First-principles data

| crystal | space group | method | result | observed |
|---|---|---|---|---|
| Bi₂GeZr₅ | Pbam, no. 55 | r²SCAN | hull distance 89 meV/atom; cohesive energy (E_coh) 5.14 eV atom⁻¹; total density of states (TDOS) at E_F 0.63 per eV per atom; bare electronic specific heat coefficient γ 11.84 mJ/(mol K²); density 8.54 g/cm³; energy of formation including the spin-orbit interaction -0.500 eV atom⁻¹ | - |
| Ca₂Cu₃Ga₄Ir | P-4m2, no. 115 | r²SCAN | hull distance 33 meV/atom; cohesive energy (E_coh) 3.86 eV atom⁻¹; total density of states (TDOS) at E_F 0.36 per eV per atom; bare electronic specific heat coefficient γ 8.4 mJ/(mol K²); density 7.10 g/cm³; energy of formation including the spin-orbit interaction -0.424 eV atom⁻¹ | - |
| ScRhP | P-62m | r²SCAN | hull distance 7 meV/atom; cohesive energy (E_coh) 5.67 eV atom⁻¹; total density of states (TDOS) at E_F 0.62 per eV per atom; bare electronic specific heat coefficient γ 4.41 mJ/(mol K²); density 6.58 g/cm³ | - |
| Ga₂Pt₃Sc | P6₃/mmc, no. 194 | r²SCAN | hull distance 0.0 meV/atom; cohesive energy (E_coh) 5.46 eV atom⁻¹; total density of states (TDOS) at E_F 0.29 per eV per atom; bare electronic specific heat coefficient γ 4.02 mJ/(mol K²); density 13.3 g/cm³; energy of formation including the spin-orbit interaction -0.975 eV atom⁻¹ | - |
| AuNb₂Pt | I4/mmm, no. 139 | r²SCAN | hull distance 56 meV/atom; cohesive energy (E_coh) 5.88 eV atom⁻¹; total density of states (TDOS) at E_F 0.60 per eV per atom; bare electronic specific heat coefficient γ 5.64 mJ/(mol K²); density 14.35 g/cm³; energy of formation including the spin-orbit interaction -0.412 eV atom⁻¹ | - |
| CNSZr₃ | P-3m1, no. 164 | r²SCAN | hull distance 89 meV/atom; cohesive energy (E_coh) 7.00 eV atom⁻¹; total density of states (TDOS) at E_F 0.30 per eV per atom; bare electronic specific heat coefficient γ 4.26 mJ/(mol K²); density 6.42 g/cm³ | - |
| YMgBi2 | P4/nmm | r²SCAN+rVV10 | hull distance 111 meV/atom; cohesive energy (E_coh) 3.40 eV atom⁻¹; total density of states (TDOS) at E_F 0.27 per eV per atom; bare electronic specific heat coefficient γ 2.60 mJ/(mol K²); density 7.98 g/cm³; energy of formation including the spin-orbit interaction -0.556 eV atom⁻¹ | - |
| Ti3AgN | Cmcm | r²SCAN | hull distance 58 meV/atom; cohesive energy (E_coh) 5.18 eV atom⁻¹; total density of states (TDOS) at E_F 0.78 per eV per atom; bare electronic specific heat coefficient γ 9.15 mJ/(mol K²); density 6.19 g/cm³ | - |
| ScTiCo | P-62m | r²SCAN | hull distance 107 meV/atom; cohesive energy (E_coh) 4.64 eV atom⁻¹; total density of states (TDOS) at E_F 1.14 per eV per atom; bare electronic specific heat coefficient γ 8.04 mJ/(mol K²); density 5.13 g/cm³ | - |
| Cu₁₉La₅P₁₂ | P-62m, no. 189 | r²SCAN | hull distance 9 meV/atom; cohesive energy (E_coh) 4.34 eV atom⁻¹; total density of states (TDOS) at E_F 0.25 per eV per atom; bare electronic specific heat coefficient γ 21.6 mJ/(mol K²); density 6.79 g/cm³ | - |
| CaCdSn | P-62m, no. 189 | r²SCAN | hull distance 14 meV/atom; cohesive energy (E_coh) 2.72 eV atom⁻¹; total density of states (TDOS) at E_F 0.11 per eV per atom; bare electronic specific heat coefficient γ 0.75 mJ/(mol K²); density 5.67 g/cm³; energy of formation including the spin-orbit interaction -0.586 eV atom⁻¹ | - |
| Th | Fm-3m | r²SCAN | hull distance 0.0 meV/atom; cohesive energy (E_coh) 5.94 eV atom⁻¹; total density of states (TDOS) at E_F 1.16 per eV per atom; bare electronic specific heat coefficient γ 2.72 mJ/(mol K²); density 12.04 g/cm³; energy of formation including the spin-orbit interaction -0.008 eV atom⁻¹ | cohesive energy 598 kJ/mol (atomisation enthalpy), Sommerfeld coefficient 4.3 mJ/(mol K²) (α), density 11.66 g/cm³ (cubic, single crystal, 298 K) |
| GaMg₂Rh₃ | Cmmm, no. 65 | r²SCAN | hull distance 6 meV/atom; cohesive energy (E_coh) 4.41 eV atom⁻¹; total density of states (TDOS) at E_F 0.34 per eV per atom; bare electronic specific heat coefficient γ 4.86 mJ/(mol K²); density 8.32 g/cm³ | - |
| Ti5MnIr4 | P4/mmm | r²SCAN | hull distance 36 meV/atom; cohesive energy (E_coh) 6.33 eV atom⁻¹; total density of states (TDOS) at E_F 0.49 per eV per atom; bare electronic specific heat coefficient γ 11.6 mJ/(mol K²); density 12.2 g/cm³; energy of formation including the spin-orbit interaction -0.805 eV atom⁻¹ | - |
| Ag₇Al₃ | C2/m, no. 12 | r²SCAN | hull distance 28 meV/atom; cohesive energy (E_coh) 3.12 eV atom⁻¹; total density of states (TDOS) at E_F 0.26 per eV per atom; bare electronic specific heat coefficient γ 6.1 mJ/(mol K²); density 8.40 g/cm³ | - |
| FeIrZr₂ | P4/mmm, no. 123 | r²SCAN | hull distance 95 meV/atom; cohesive energy (E_coh) 6.31 eV atom⁻¹; total density of states (TDOS) at E_F 0.53 per eV per atom; bare electronic specific heat coefficient γ 5.00 mJ/(mol K²); density 10.43 g/cm³; energy of formation including the spin-orbit interaction -0.509 eV atom⁻¹ | - |